According to HSE06 + spin-orbit coupling, valence-band holes in AgYSrSe3 in Cmcm, no. 63 has a maximum PF/τ at 300 K with a Seebeck coefficient of at least 100 μV/K in magnitude of 5.0 ×10¹⁰ W/(m K² s). According to r2SCAN + spin-orbit coupling, valence-band holes in Sn2Zn2SbP3 in C2, no. 5 (remark: The undoped crystal's own electrons and holes change the coefficient by 10 μV/K or more up to 10¹⁸ per cm³ at 900 K, and the second set's often at heavier doping and lower temperature too. Those values hang on the gap, and on giving electrons and holes the same relaxation time. r2SCAN usually makes a gap too narrow. HSE06 gives these bands a gap of 1.00 eV) has a peak thermoelectric power factor per relaxation time at 300 K of 9.1 ×10¹⁰ W/(m K² s), a peak thermoelectric power factor per relaxation time at 600 K of 32 ×10¹⁰ W/(m K² s) and a peak thermoelectric power factor per relaxation time at 900 K of 61 ×10¹⁰ W/(m K² s). According to HSE06 + spin-orbit coupling, free carriers (electrons) in Cu2BaSiS4 in I222, no. 23 has a peak thermoelectric power factor per relaxation time at 300 K of 3.7 ×10¹⁰ W/(m K² s), a peak thermoelectric power factor per relaxation time at 600 K of 12 ×10¹⁰ W/(m K² s) and a peak thermoelectric power factor per relaxation time at 900 K of 21 ×10¹⁰ W/(m K² s). At the r2SCAN + spin-orbit coupling level, holes in Li4Ba3Sn8 in C2/m (remark: The undoped crystal's own electrons and holes change the coefficient by 10 μV/K or more up to 10²⁰ per cm³ at 300 K, up to 10²¹ at 600 K and up to 10²¹ at 900 K, and the second set's often at heavier doping and lower temperature too. Those values, of which some even have their sign reversed, hang on the overlap, and on giving electrons and holes the same relaxation time. r2SCAN can close a real gap. HSE06 gives these bands no gap) shows a peak thermoelectric power factor per relaxation time at 300 K of 4.7 ×10¹⁰ W/(m K² s), a peak thermoelectric power factor per relaxation time at 600 K of 7.1 ×10¹⁰ W/(m K² s) and a peak thermoelectric power factor per relaxation time at 900 K of 4.0 ×10¹⁰ W/(m K² s). According to HSE06 + spin-orbit coupling, free carriers (electrons) in hexagonal WO3 in P6_3/mcm, no. 193 has a peak thermoelectric power factor per relaxation time at 300 K of 10 ×10¹⁰ W/(m K² s), a peak thermoelectric power factor per relaxation time at 600 K of 28 ×10¹⁰ W/(m K² s) and a peak thermoelectric power factor per relaxation time at 900 K of 45 ×10¹⁰ W/(m K² s). According to HSE06 + spin-orbit coupling, free carriers (electrons) in 4H-SnS2 has a peak thermoelectric power factor per relaxation time at 300 K of 9.5 ×10¹⁰ W/(m K² s), a peak thermoelectric power factor per relaxation time at 600 K of 28 ×10¹⁰ W/(m K² s) and a peak thermoelectric power factor per relaxation time at 900 K of 56 ×10¹⁰ W/(m K² s). According to HSE06 + spin-orbit coupling, valence-band holes in Zn5Se4S in R3m, no. 160 has a maximum PF/τ at 300 K with a Seebeck coefficient of at least 100 μV/K in magnitude of 3.1 ×10¹⁰ W/(m K² s) and a maximum PF/τ at 600 K with a Seebeck coefficient of at least 100 μV/K in magnitude of 13 ×10¹⁰ W/(m K² s). At the HSE06 + spin-orbit coupling level, valence-band holes in Zn2MgS3 in Cmc2_1, no. 36 shows a peak thermoelectric power factor per relaxation time at 300 K of 12 ×10¹⁰ W/(m K² s), a peak thermoelectric power factor per relaxation time at 600 K of 36 ×10¹⁰ W/(m K² s) and a peak thermoelectric power factor per relaxation time at 900 K of 57 ×10¹⁰ W/(m K² s). At the HSE06 + spin-orbit coupling level, electrons in Sr2Sb2O7 in Imma shows a peak thermoelectric power factor per relaxation time at 300 K of 2.4 ×10¹⁰ W/(m K² s), a peak thermoelectric power factor per relaxation time at 600 K of 6.6 ×10¹⁰ W/(m K² s) and a peak thermoelectric power factor per relaxation time at 900 K of 12 ×10¹⁰ W/(m K² s). According to HSE06 + spin-orbit coupling, valence-band holes in BeNa2F4 in P2_1/c, no. 14 (remark: The holes are so heavy that they may hop rather than move in bands, which the calculation assumes) has a peak thermoelectric power factor per relaxation time at 300 K of 3.8 ×10¹⁰ W/(m K² s), a peak thermoelectric power factor per relaxation time at 600 K of 4.3 ×10¹⁰ W/(m K² s) and a peak thermoelectric power factor per relaxation time at 900 K of 4.2 ×10¹⁰ W/(m K² s). At the HSE06 + spin-orbit coupling level, valence-band holes in ZnK2Br4 in P2_1/m, no. 11 shows a peak thermoelectric power factor per relaxation time at 300 K of 9.9 ×10¹⁰ W/(m K² s), a peak thermoelectric power factor per relaxation time at 600 K of 22 ×10¹⁰ W/(m K² s) and a peak thermoelectric power factor per relaxation time at 900 K of 27 ×10¹⁰ W/(m K² s). At the HSE06 + spin-orbit coupling level, valence-band holes in W2CuLaO8 in P-1, no. 2 shows a peak thermoelectric power factor per relaxation time at 300 K of 7.3 ×10¹⁰ W/(m K² s), a peak thermoelectric power factor per relaxation time at 600 K of 8.4 ×10¹⁰ W/(m K² s) and a peak thermoelectric power factor per relaxation time at 900 K of 7.6 ×10¹⁰ W/(m K² s). According to r2SCAN + spin-orbit coupling, free carriers (electrons) in HfO2 in Pca2_1, no. 29 has a peak thermoelectric power factor per relaxation time at 300 K of 17 ×10¹⁰ W/(m K² s), a peak thermoelectric power factor per relaxation time at 600 K of 39 ×10¹⁰ W/(m K² s) and a peak thermoelectric power factor per relaxation time at 900 K of 53 ×10¹⁰ W/(m K² s). At the HSE06 + spin-orbit coupling level, valence-band holes in BaN6 in P2_1/m, no. 11 shows a peak thermoelectric power factor per relaxation time at 300 K of 6.1 ×10¹⁰ W/(m K² s), a peak thermoelectric power factor per relaxation time at 600 K of 12 ×10¹⁰ W/(m K² s) and a peak thermoelectric power factor per relaxation time at 900 K of 13 ×10¹⁰ W/(m K² s). At the r2SCAN + spin-orbit coupling level, valence-band holes in Ta2SrO6 in C2/m, no. 12 shows a peak thermoelectric power factor per relaxation time at 300 K of 22 ×10¹⁰ W/(m K² s), a peak thermoelectric power factor per relaxation time at 600 K of 35 ×10¹⁰ W/(m K² s) and a peak thermoelectric power factor per relaxation time at 900 K of 38 ×10¹⁰ W/(m K² s). According to HSE06 + spin-orbit coupling, holes in Sr2LaTaN4 in Pmn21 has a peak thermoelectric power factor per relaxation time at 300 K of 8.0 ×10¹⁰ W/(m K² s), a peak thermoelectric power factor per relaxation time at 600 K of 17 ×10¹⁰ W/(m K² s) and a peak thermoelectric power factor per relaxation time at 900 K of 25 ×10¹⁰ W/(m K² s). At the HSE06 + spin-orbit coupling level, free carriers (electrons) in calcite-type InBO3 shows a peak thermoelectric power factor per relaxation time at 300 K of 2.9 ×10¹⁰ W/(m K² s), a peak thermoelectric power factor per relaxation time at 600 K of 8.0 ×10¹⁰ W/(m K² s) and a peak thermoelectric power factor per relaxation time at 900 K of 14 ×10¹⁰ W/(m K² s). At the r2SCAN + spin-orbit coupling level, electrons in alpha-Y2Si2O7 in P-1 shows a peak thermoelectric power factor per relaxation time at 300 K of 2.8 ×10¹⁰ W/(m K² s), a peak thermoelectric power factor per relaxation time at 600 K of 5.1 ×10¹⁰ W/(m K² s) and a peak thermoelectric power factor per relaxation time at 900 K of 6.4 ×10¹⁰ W/(m K² s). At the HSE06 + spin-orbit coupling level, valence-band holes in Cd2HgMgSe4 in I-42m, no. 121 shows a maximum PF/τ at 600 K with a Seebeck coefficient of at least 100 μV/K in magnitude of 24 ×10¹⁰ W/(m K² s). According to r2SCAN + spin-orbit coupling, valence-band holes in Cs2P3 in Fmmm, no. 69 (remark: The undoped crystal's own electrons and holes change the coefficient by 10 μV/K or more up to 10¹⁸ per cm³ at 900 K, and the second set's often at heavier doping and lower temperature too. Those values hang on the gap, and on giving electrons and holes the same relaxation time. r2SCAN usually makes a gap too narrow. HSE06 gives these bands a gap of 1.37 eV) has a peak thermoelectric power factor per relaxation time at 300 K of 4.3 ×10¹⁰ W/(m K² s), a peak thermoelectric power factor per relaxation time at 600 K of 12 ×10¹⁰ W/(m K² s) and a peak thermoelectric power factor per relaxation time at 900 K of 18 ×10¹⁰ W/(m K² s). According to r2SCAN + spin-orbit coupling, free carriers (electrons) in Ge2OF4 in Cc, no. 9 has a peak thermoelectric power factor per relaxation time at 300 K of 6.5 ×10¹⁰ W/(m K² s), a peak thermoelectric power factor per relaxation time at 600 K of 14 ×10¹⁰ W/(m K² s) and a peak thermoelectric power factor per relaxation time at 900 K of 20 ×10¹⁰ W/(m K² s). At the HSE06 + spin-orbit coupling level, free carriers (electrons) in β-PbO2 in P4_2/mnm, no. 136 shows a peak thermoelectric power factor per relaxation time at 300 K of 1.4 ×10¹⁰ W/(m K² s), a peak thermoelectric power factor per relaxation time at 600 K of 3.1 ×10¹⁰ W/(m K² s) and a peak thermoelectric power factor per relaxation time at 900 K of 5.7 ×10¹⁰ W/(m K² s). According to HSE06 + spin-orbit coupling, free carriers (electrons) in Mg2OS in Pmmn, no. 59 has a peak thermoelectric power factor per relaxation time at 300 K of 5.8 ×10¹⁰ W/(m K² s), a peak thermoelectric power factor per relaxation time at 600 K of 17 ×10¹⁰ W/(m K² s) and a peak thermoelectric power factor per relaxation time at 900 K of 35 ×10¹⁰ W/(m K² s). At the r2SCAN + spin-orbit coupling level, holes in SrCa2SbN in P4/mmm (remark: The undoped crystal's own electrons and holes change the coefficient by 10 μV/K or more up to 10¹⁸ per cm³ at 600 K and up to 10¹⁹ at 900 K, and the second set's often at heavier doping and lower temperature too. Those values hang on the gap, and on giving electrons and holes the same relaxation time. r2SCAN usually makes a gap too narrow. HSE06 gives these bands a gap of 0.87 eV) shows a peak thermoelectric power factor per relaxation time at 300 K of 3.5 ×10¹⁰ W/(m K² s), a peak thermoelectric power factor per relaxation time at 600 K of 13 ×10¹⁰ W/(m K² s) and a peak thermoelectric power factor per relaxation time at 900 K of 28 ×10¹⁰ W/(m K² s).